DFT results

Within r²SCAN, a Cu_i center in glassy O66.67Sn33.33 (site average) (remark: the same calculation in HSE06 failed its lab check; a learned potential made the glass) is found to have a triple donor level (2+/3+) above E_v of 0.21 eV and a double donor level (+/2+) above E_v of 1.71 eV.

Within DD-RSH-CAM, a Zr_i center in Lu4Zr3O12 [P1] is found to have a donor level (0/+) above E_v of 5.63 eV, a donor ionization energy (0/+) of 1.60 eV, an acceptor ionization energy (-/0) of 5.80 eV and an acceptor level (-/0) below E_c of 1.43 eV.

A Li_Sr center in Sr3ScP3 [P21/c] (atomic position 4e: 0.31, 0.74, 0.79) was studied in r2SCAN+rVV10 with HSE06 band edges, where its transition level (0/3+) above E_v equals 0.28 eV, its transition level (0/3+) below E_c equals 2.06 eV, its acceptor ionization energy (-/0) equals 0.37 eV and its acceptor level (-/0) below E_c equals 1.98 eV.

A S_O center in tetragonal perovskite BaTiO3 (at (0.5, 0.5, 0.04) on the 1b Wyckoff position) was studied in DD-RSH-CAM (remark: By its imaginary polar vibration the perfect crystal would distort at 0 K, and these numbers are for the undistorted form), where its transition level (0/2+) above E_v equals 1.91 eV and its transition level (0/2+) below E_c equals 2.43 eV.

Within r²SCAN, electrons trapped by the film itself in glassy O66.67Zr16.67Si16.67 (site average) (remark: the same calculation in HSE06 failed its lab check; a learned potential made the glass) is found to have an acceptor ionization energy (-/0) of 4.13 eV, a double acceptor level (2-/-) above E_v of 4.35 eV and a transition level (2-/0) above E_v of 4.24 eV.

Within HSE06, a H_i center in ZnIn2Te3Se [P1] is found to have a transition level (-/+) above E_v of 1.30 eV and a transition level (-/+) below E_c of 0.34 eV.

Within PBE0, the Na_Zn–v_Zn complex in B4 ZnO is found to have a triple acceptor level (3-/2-) above E_v of 2.21 eV.

Within HSE06, a Rh_Al center in glassy O60Al40 (site average) (remark: this method failed its lab check; a learned potential made the glass) is found to have a donor level (0/+) above E_v of 1.31 eV, a donor ionization energy (0/+) of 4.15 eV, an acceptor ionization energy (-/0) of 3.10 eV, an acceptor level (-/0) below E_c of 2.36 eV, a double acceptor level (2-/-) above E_v of 4.68 eV and a double acceptor level (2-/-) below E_c of 0.78 eV.